formula; symmetry; case; theory; remark; result; expt.
Sn2SF2; C2/m, #12; -; r2SCAN+rVV10; -; heat of formation -1.62 eV/atom; -
PoGa2Se4; I4/m; -; PBEsol; -; static relative permittivity 16.3; -
SbO(AsO4); P2_12_12_1, #19; holes; r2SCAN+SOC; The holes are so heavy that they may hop rather than move in bands, which the calculation assumes; "Seebeck coefficient at room temperature and a carrier concentration of 1e+18 cm⁻³ 766 uV/K; Seebeck coefficient at room temperature and a carrier concentration of 1e+19 cm⁻³ 567 uV/K; Seebeck coefficient at room temperature and a carrier concentration of 1e+20 cm⁻³ 368 uV/K; Seebeck coefficient at room temperature and a carrier concentration of 1e+21 cm⁻³ 165 uV/K"; -
Zn3BeO4; Pmn2_1, #31; -; r2SCAN; -; "crystal density 5.41 g/cm3; energy relative to competing phases 23 meV/atom; E_coh per atom 4.40 eV/atom"; -
lithium hexafluoromanganate(IV); P-3m1, #164; -; r2SCAN+U; -; "effective density of states for holes at room temperature 2.3e+20 per cm³; VB1–VB2 splitting in the spin channel of the VBM 0.00 eV; energy separation between the spin-up and spin-down valence-band maxima 0.50 eV"; -
non-crystalline arsenic-tellurium (49 at.% As and 51 at.% Te); -; -; r2SCAN+rVV10; "a learned potential made the glass; this method failed its lab check; its conductivities tend to be low"; "κAF at 100 K 0.129 W m⁻¹ K⁻¹; κAF at 150 K 0.134 W m⁻¹ K⁻¹; κAF at 200 K 0.136 W m⁻¹ K⁻¹; κAF at 250 K 0.137 W m⁻¹ K⁻¹; κAF at 400 K 0.138 W m⁻¹ K⁻¹; κAF at 500 K 0.138 W m⁻¹ K⁻¹"; -
Ra2EuUO6; P21/c; -; r2SCAN; One compound that might be among its lowest competing phases, Ra17U11O42 (structure by analogy, space group P-1, with 70 atoms in its primitive cell), went uncalculated, so the energy above the hull may be too low; hull distance 0.0 meV/atom; -
WMoIrCo; Pmmm; +1.2% biaxial strain in the (001) plane; PET-OMat-S (machine-learned potential); -; lowest ω_opt(Γ) (< 0 if imaginary) 117.1 1/cm; -
N2S3Cl2; P21; sheet, 3 layers; LDA; doubtful; directionally averaged hole effective mass (harmonic mean) 2.164 m_e; -
orthorhombic PdSe2; Pbca; -; r2SCAN+SOC; The undoped crystal's own electrons and holes change the coefficient by 10 μV/K or more up to 10²⁰ per cm³ at 300 K, up to 10²⁰ at 600 K and up to 10²⁰ at 900 K, and the second set's often at heavier doping and lower temperature too. Those values, of which some even have their sign reversed, hang on the overlap, and on giving electrons and holes the same relaxation time. r2SCAN can close a real gap. HSE06 gives these bands a gap of 0.57 eV; "a-axis electrical conductivity per relaxation time σ/τ of the undoped material at room temperature 2.1 ×10¹⁸ per Ω m s; a-axis electrical conductivity per relaxation time σ/τ of the undoped material at 600 K 5.1 ×10¹⁸ per Ω m s; a-axis electrical conductivity per relaxation time σ/τ of the undoped material at 900 K 8.2 ×10¹⁸ per Ω m s; intrinsic electrical conductivity in the b direction divided by the relaxation time at room temperature 2.8 ×10¹⁸ per Ω m s; intrinsic electrical conductivity in the b direction divided by the relaxation time at 600 K 6.8 ×10¹⁸ per Ω m s; intrinsic electrical conductivity in the b direction divided by the relaxation time at 900 K 11 ×10¹⁸ per Ω m s"; -
L12 TiAl3; Pm-3m; spin-orbit: if heavy; isotropic Eliashberg theory in r2SCAN; -; isotropic Eliashberg Tc 0.0 K; -
La2MgTiO6; P21/c; interstitial H; r2SCAN with HSE06 band edges; further charges may be stable; "transition level ε(+1/-1) measured from the VBM 4.05 eV; transition level ε(+1/-1) measured down from the CBM 0.89 eV"; -
CaZnSb2; Pnma, #62; -; r2SCAN+rVV10; -; "NN Zn–Sb separation 2.75 Å; shortest Sb–Sb bond length 2.91 Å; NN Ca–Sb separation 3.27 Å"; -
TiNb2Si2; P4/mbm, #127; -; r2SCAN; -; "ε″ (interband, 3 eV) 17; ε″ (interband, 5 eV) 11"; -
B1 cadmium oxide; -; -; PBE+D3; -; a-axis lattice constant 4.727 Å; a = 4.689 Å (298 K)
Ho(CO3)(OH); P212121; -; HSE06; 4f levels left out; computed bandgap 7.32 eV; -